DFT results

1. orthorhombic VCu$_6$Zn$_5$ [Cmmm]: r2SCAN states at the Fermi level per eV per atom of its element (V 3d) 1.09, states at the Fermi level per eV per atom of its element (Cu 3d) 0.073, states at the Fermi level per eV per atom of its element (Zn 3d) 0.007
2. trigonal CsRbNbCl$_6$ [P$\bar{3}$1c]: r²SCAN+rVV10 nearest neighbours (Nb–Cl) 2.43 Å, nearest neighbours (Rb–Cl) 3.31 Å, nearest neighbours (Cs–Cl) 3.39 Å
3. orthorhombic CaV$_2$O$_4$ [C222$_1$]: r²SCAN+U rms displacement at 298 K (O, a) 0.067 Å, rms displacement at 298 K (O, b) 0.069 Å, rms displacement at 298 K (O, c) 0.069 Å
4. rhombohedral Bi$_2$MgZrO$_6$ [R3], for T = 300 K: r2SCAN lattice thermal conductivity within one 100 nm grain (a) 1.9 W/(m K), lattice thermal conductivity within one 100 nm grain (b) 1.9 W/(m K), lattice thermal conductivity within one 100 nm grain (c) 1.8 W/(m K)
5. cubic PdInSn [F$\bar{4}$3m]: LDA (remark: without LO-TO splitting) top optical phonon 154 cm-1
6. Sn(S$_{1-x}$O$_x$)$_2$ (x = 0.128) [P$\bar{3}$m1], random solid solution: HSE06 theoretical band gap with spin-orbit coupling 2.55 eV
7. tetragonal Pb$_2$Cu$_2$CoO$_2$S$_2$ [I4/mmm]: PBEsol net moment 0.20 μB/atom
8. AlB2-type MnB$_2$ [P6/mmm], (10$\bar{1}$1) surface, B-terminated, with Mn beneath: r2SCAN tensile surface stress averaged over directions 4.4 N/m